With r2SCAN, we obtain for YCu4Ga2 [I4/mmm, tetragonal] a unit cell volume of 204.8 Å³ and a number of formula units Z of 2. Calculations on Y2Rh5B4 [Fmmm] with r2SCAN yield a unit cell volume of 593.6 Å³ and a number of formula units Z of 4. Calculations on AlGe2Si2As [Imm2, orthorhombic] with r2SCAN+rVV10 yield a unit cell volume (36 atoms) of 781.6 Å³. With r2SCAN, we obtain for CoNiZn4 [Cmmm, orthorhombic] a unit cell volume (12 atoms) of 175.0 Å³. Calculations on In2Al2N3Sb [Cm] with PBEsol yield a unit cell volume (16 atoms) of 271.3 Å³ and a volume per atom of 16.96 Å³. Calculations on Nb3V3Ir2 [R32, rhombohedral] with PET-MAD-S 1.6 (machine-learned potential) yield a unit cell volume (hexagonal axes) of 369.3 Å³ and a number of formula units Z of 3. With PBEsol, we obtain for rock-salt ZrN [Fm-3m] a unit cell volume of 94.42 Å³, a number of formula units Z of 4 and a volume per atom of 11.80 Å³. With PBEsol, we obtain for PbHg4SeTe4 [R3m, rhombohedral] a unit cell volume (hexagonal axes, Z = 3) of 1064 Å³. Calculations on MgSnO2 [I4mm] with r2SCAN+D3(BJ) yield a unit cell volume (8 atoms) of 133.6 Å³ and a volume per atom of 16.70 Å³. Calculations on BaSbO3 [R-3] with r2SCAN+rVV10 yield a unit cell volume (hexagonal axes) of 453.3 Å³ and a number of formula units Z of 6. With r2SCAN+U, we obtain for GdAlTiO5 [Pbam, orthorhombic] a unit cell volume of 357.1 Å³ and a number of formula units Z of 4. Calculations on Cd2SnGeP4 [I-4, tetragonal] with r2SCAN+rVV10 yield a unit cell volume of 379.2 Å³ and a number of formula units Z of 2. Calculations on Ru3Be [Cmcm] with r2SCAN yield a unit cell volume (16 atoms) of 192.3 Å³. Calculations on Zr5Ti3Se8 [Cm, monoclinic] with PBEsol yield a unit cell volume of 600.3 Å³ and a number of formula units Z of 2. With MEAM (force field), we obtain for MnFe7 [I4/mmm, tetragonal] a unit cell volume of 188.5 Å³ and a number of atoms in the cell of 16. Calculations on BaLa2YRu [P4/mmm] with TM yield a unit cell volume (Z = 1) of 178.2 Å³ and a volume per atom of 35.65 Å³. Calculations on Sr2Ca2Si3GeN4 [Pm] with HISS yield a unit cell volume of 193.5 Å³ and a number of atoms in the cell of 12. Calculations on LiTlO2 [Pmc21, orthorhombic] with r2SCAN yield a unit cell volume (Z = 2) of 108.0 Å³ and a volume per atom of 13.50 Å³. Calculations on lithium carbonate (Li2CO3) [P21/m, monoclinic] with SevenNet-0 (machine-learned potential) yield a unit cell volume of 130.2 Å³ and a number of atoms in the cell of 12. Calculations on ZrTi2AgN [P4/mmm, tetragonal] with vdW-DF3-opt2 yield a unit cell volume of 76.13 Å³ and a number of formula units Z of 1. Calculations on ZrGeSiO6 [P2, monoclinic] with PBEsol yield a unit cell volume (Z = 1) of 164.2 Å³. With r2SCAN+U, we obtain for MgNiMnO4 [P4122, tetragonal] a unit cell volume of 286.2 Å³, a number of formula units Z of 4 and a volume per atom of 10.22 Å³. Calculations on Ba2N2F [C2/c] with r2SCAN yield a unit cell volume (Z = 4) of 395.3 Å³. With r2SCAN, we obtain for Ba2AgGeSi2 [Fmmm, orthorhombic] a unit cell volume (Z = 8) of 1304 Å³. Calculations on Cu2NiAlTe4 [I-42m, tetragonal] with r2SCAN yield a unit cell volume of 409.5 Å³ and a number of formula units Z of 2. With r2SCAN, we obtain for niobium pentoxide (Nb2O5) [Pmmn, orthorhombic] a unit cell volume of 196.4 Å³ and a number of atoms in the cell of 14. With r2SCAN+rVV10, we obtain for RbHoCdSe3 [Cmcm, orthorhombic] a unit cell volume of 698.9 Å³ and a number of formula units Z of 4. Calculations on Y3Sc3CuSi2 [P-62m] with r2SCAN yield a unit cell volume (9 atoms) of 203.5 Å³ and a volume per atom of 22.61 Å³. With HSEsol, we obtain for Ag3Se4Cl [R3m] a unit cell volume (hexagonal axes) of 632.2 Å³ and a number of formula units Z of 3. With PBE, we obtain for ordered CuBr0.5Cl0.5 [Cm, monoclinic] a unit cell volume (24 atoms) of 519.9 Å³. With r2SCAN, we obtain for Sc5AgGa2 [I4/mcm, tetragonal] a unit cell volume of 679.0 Å³ and a number of atoms in the cell of 32. Calculations on Zr2Sn2S7Se [Pm] with r2SCAN+D3(BJ) yield a unit cell volume of 282.5 Å³, a number of formula units Z of 1 and a volume per atom of 23.54 Å³.